First-principles data

We ran r²SCAN+U+rVV10 on CoH2Br2 in C2/m and found that its mean Bader charge (Co) is 1.14 e, its mean Bader charge (H) is 0.00 e and its mean Bader charge (Br) is -0.56 e.
When a Ba-for-K substitution in K$_{2}$Sn(NH$_{2}$)$_{6}$ in R$\bar{3}$ is calculated with r²SCAN with HSE06 band edges (remark: further charges may be stable), the unpaired electrons (charge +1) is 0.00 and the unpaired electrons (charge 0) is 1.
We ran r²SCAN on Ta 4f in Li$_{7}$TaO$_{6}$ in R3 (reference: tantalum, in space group 229) and found that its binding energy from the valence band top is 23.52 eV, its binding energy shift is 1.92 eV, its initial state part of the shift is -0.32 eV and its screening part of the shift is 2.24 eV.
We ran rVV10 on TiNbSe$_{4}$ in P$\bar{3}$m1 and found that its bulk modulus is 41 GPa.
When a neutral vacant Au site in Ca$_{3}$Au$_{2}$AgIn$_{3}$ in P31m (27-atom cell, from the pure elements) is calculated with OFR2 (remark: doubtful: it includes the strain energy of another functional's geometry), the formation energy is 1.63 eV.
When a neutral P vacancy in MnPO4 in Pnma (P-rich) is calculated with r²SCAN+U, the unrelaxed formation energy is 15.33 eV and the change of net moment is 1 μB.
When Cs$_{2}$NaZrOF$_{5}$ in I4mm is calculated with r²SCAN, the computed band gap is 5.50 eV.
When lacunar spinel GaNb$_{4}$S$_{8}$ (100) (4 S termination above 2 Nb) is calculated with r²SCAN, the outer atoms move out from slab middle (S) is 0.05 Å.
When Sr$_{3}$Cu$_{2}$Sn$_{4}$ in C2/m is calculated with r²SCAN, the nearest neighbours (Cu–Sn) is 2.53 Å, the nearest neighbours (Sr–Cu) is 3.44 Å and the nearest neighbours (Sr–Sn) is 3.49 Å.
When Mo$_{2}$Co$_{3}$Rh$_{3}$ in Pm is calculated with r²SCAN, the largest spin moment within a sphere is 1.64 μB.
We ran r²SCAN on the (11-20) surface of CuSnCl3 in R3c and found that its surface energy is 0.08 J/m2.
When CaHfO3 in I4/mcm is calculated with r²SCAN, the computed least direct gap with spin-orbit coupling is 4.60 eV.
We ran r²SCAN+U on TiVO$_{4}$ (001) in C2/m (O termination above O and Ti) and found that its moment within spheres of topmost atoms (V) is 0.72 μB.
When TiSi$_{2}$O$_{6}$ in P4$_{3}$2$_{1}$2 is calculated with r²SCAN, the volume is 16.9 Å³/atom.
We ran r²SCAN on SrMg$_{2}$Au$_{2}$Ge$_{2}$ in R$\bar{3}$m and found that its states at the Fermi level is 0.29 per eV per atom.
We ran r²SCAN on La$_{2}$Rh in R$\bar{3}$m (remark: metallic, and in good metals electrons carry most of the heat) and found that its bulk over shear modulus is 2.00, its longitudinal sound speed is 2.59 km/s, its transverse sound speed is 1.42 km/s, its mean sound speed is 1.58 km/s, its Debye temperature is 148 K and its minimum lattice thermal conductivity is 0.30 W/(m K).
When NaAu$_{3}$HfTe$_{4}$ in P$\bar{4}$3m is calculated with GGA-PBEsol, the mean electron effective mass is 0.12 m_e.
We ran r²SCAN+U on Sr$_{2}$MnMoO$_{6}$ in I4/m and found that its gap slope with pressure is 12.7 meV/GPa, its computed gap slope with log volume is -1.96 eV, its computed least direct gap slope with log volume is -3.98 eV, its log moment slope with log volume is 0.30 and its hydrostatic bulk modulus is 155 GPa.
When La2Ru4ZnSn3 in P-4m2 (on the lattice of La2Ru4ZnGe3) is calculated with GGA-PBEsol (remark: without LO-TO splitting), the highest zone-center phonon frequency is 313 cm-1.
When YSi$_{2}$(10$\bar{1}$1) [P6/mmm] on a Sr$_{3}$SnO(100) [Pm$\bar{3}$m] substrate is calculated with r²SCAN+rVV10, the work of separation is 1.34 J/m², the shortest distance across is 3.05 Å and the contact potential is 1.16 eV.
When YZrBi in P4/nmm is calculated with MACE-MPA-0 (machine-learned potential) (remark: without LO-TO splitting), the highest zone-center phonon frequency is 175 cm-1.
When Ag$_{2}$AlBO$_{4}$ in P2$_{1}$/c is calculated with r²SCAN, the density is 5.99 g/cm³, the energy above competing phases is 36 meV/atom and the cohesive energy is 5.26 eV/atom.
When an O–O defect pair ($\mathrm{O_{i}}$–$\mathrm{O_{i}}$) in sapphire (alumina) is calculated with PBE0, the transition level above valence band (+2/+1) is 1.34 eV, the transition level above valence band (+1/0) is 1.75 eV and the transition level above valence band (0/-2) is 4.44 eV.
When Gd on ZnSe(001) is calculated with r²SCAN, the interface energy is -3.16 J/m².
When Cu on Ga's site next to In on Ga's site in zinc-blende GaAs in F-43m is calculated with HSE, the net spin moment (charge 0) is 2 μB, the net spin moment (charge -1) is 1 μB and the net spin moment (charge -2) is 0 μB.
When NaIn2Cl3 in Immm is calculated with EV93, the mean electronic relative permittivity is 4.260 and the long-wavelength refractive index (mean over directions) is 2.064.
We ran r²SCAN on AgMn$_{2}$InSe$_{4}$ in I$\bar{4}$2m and found that its Neel temperature is 177 K, its mean field temperature is 271 K, its Curie Weiss temperature is -291 K, its magnon bandwidth is 29 meV, its fastest magnon speed is 14 km/s and its slowest magnon speed is 7.5 km/s.
When a-Sb$_{43}$Si$_{20}$Te$_{37}$ is calculated with r²SCAN+rVV10 (remark: a learned potential made the glass; this method failed its lab check; its conductivities tend to be low), the Allen-Feldman thermal conductivity (100 K) is 0.123 W/(m K), the Allen-Feldman thermal conductivity (150 K) is 0.128 W/(m K), the Allen-Feldman thermal conductivity (200 K) is 0.130 W/(m K), the Allen-Feldman thermal conductivity (250 K) is 0.131 W/(m K), the Allen-Feldman thermal conductivity (400 K) is 0.132 W/(m K) and the Allen-Feldman thermal conductivity (500 K) is 0.132 W/(m K).
We ran PET-OMat-S (machine-learned potential) on a neutral Li vacancy in Li2HOCl in P4mm (40-atom cell, from the pure elements) (remark: doubtful: it includes the strain energy of another functional's geometry) and found that its formation energy is 3.42 eV.
When a F-for-O substitution in silver zinc phosphate (AgZnPO$_{4}$) in P2$_{1}$ (site 2a at 0.33 0.47 0.16, in equilibrium with the phases into which the crystal would decompose) is calculated with r²SCAN with HSE06 band edges, the formation energy with Fermi level in mid gap is 1.44 eV.
When RbRhS$_{2}$ in R$\bar{3}$m is calculated with GGA-PBEsol (remark: doubtful), the static dielectric constant is 12.6.
When AgCdPO$_{4}$ in I$\bar{4}$ is calculated with optB88-vdW, the formation energy is -1.55 eV/atom.